First-principles data

NiAgAl₃ [No. 156]; DFT (LDA); volume of the unit cell 223.9 Å³; number of formula units Z 3
Zr₂NbTiSi₄ [No. 6]; MS-B86bl; unit-cell volume (8 atoms) 131.1 Å³